First-principles data

- LiZn2InSe4 [I-42m]: vdW-DF2 (remark: without LO-TO splitting) top zone-centre optical mode 345 1/cm
- PrCuPb [P63/mmc], n-type conduction: HSE06 maximum PF/τ at 300 K 1.8 ×10¹⁰ W/(m K² s), maximum PF/τ at 600 K 4.6 ×10¹⁰ W/(m K² s), maximum PF/τ at 900 K 7.9 ×10¹⁰ W/(m K² s)
- BaGeB2S6 [P1], evaluated at temperature T = 300 K: r2SCAN lattice contribution to the thermal conductivity parallel to a 3.7 W/(m K), lattice thermal conductivity along the b axis 3.2 W/(m K), lattice thermal conductivity along [001] 3.2 W/(m K)
- TiTa3Re2C [Fd-3m]: r2SCAN enthalpy of formation -0.5 eV/atom
- Li7NbO6 [R3], Mg replacing Li, Wyckoff position 3a (0, 0, 0): r2SCAN with HSE06 band edges (remark: further charges may be stable; The perfect crystal gains by a distortion that a defect or a carrier set off in another calculation, so it is probably unstable at 0 K, and these numbers are for the undistorted form) number of singly occupied orbitals in the +1 charge state 0.00, number of singly occupied orbitals in the 0 charge state 1
- La3Co7Pd2 [R-3m]: PBEsol enthalpy of formation -0.1 eV/atom
- Ti8GeSi7 [P-1]: r2SCAN r.m.s. amplitude of vibration of titanium parallel to the a axis at 298 K 0.062 angstrom, rms vibrational amplitude of Ti in the b direction at 298 K 0.062 angstrom, square root of the c-axis mean-square displacement (MSD) of Ti at 298 K 0.063 angstrom, r.m.s. amplitude of vibration of germanium parallel to the a axis at 298 K 0.065 angstrom, rms vibrational amplitude of Ge in the b direction at 298 K 0.064 angstrom, square root of the c-axis mean-square displacement (MSD) of Ge at 298 K 0.060 angstrom
- film of 3C-Ag (100) on trigonal SrZn2As2 (10-11): r2SCAN+rVV10 (remark: this method failed a lab check: work of separation) work of separation 0.997 J m-2
- film of cubic VN (100) on cubic PtP2 (100): r2SCAN+rVV10 smallest cross-interface atomic separation 2.46 angstrom, interface dipole -1.83 eV
- CuHPO3·2H2O [P212121]: r2SCAN Néel temperature 23 K, mean-field ordering temperature 38 K, paramagnetic Curie temperature θ_p -48 K, spin-wave bandwidth 22 meV, maximum spin-wave velocity 10 km/s, min. magnon speed 5.6 km/s
- Tl6SeS2 [P31m]: HSE06 calculated band gap E_g 1.4 eV
- Ca2MoO4 [Pbca], (001) surface, ending in O over Ca, from the bulk band edges: HSE06 surface ionisation energy 2.9 eV
- La2Cu2Ga [Cmmm]: r2SCAN resistivity × MFP, worst axis 20.3 ×10⁻¹⁶ Ω m²
- Sr2MgAlIn2 [P1]: PBEsol calculated band gap E_g 0.0 eV
- Ta2N [P-31m], Sb substituting for Ta, 1 in 18: rev-vdW-DF2 (remark: doubtful: it includes the strain energy of another functional's geometry) substitutional energy 4.7 eV
- half-Heusler ZrPtSn, evaluated at temperature T = 300 K: r2SCAN frequency at 50% cumulative lattice thermal conductivity for 100 nm grains 85 1/cm, frequency at 90% cumulative lattice thermal conductivity for 100 nm grains 153 1/cm